compound & space group & theory & p-type Fermi surface complexity factor N_v*K* from G0W0 & hole mass m_h at the G_0W_0 level (min. over directions) [m_e] & G0W0 hole effective mass along the heaviest direction [m_e] & assured G₀W₀ valence-band complexity factor & assured hole density-of-states effective mass (G0W0) [m_e] \\
\hline
zinc-blende InP & F-43m & G₀W₀@r2SCAN & 2.1 & 0.54 & 0.54 & 2.1 & 0.89 \\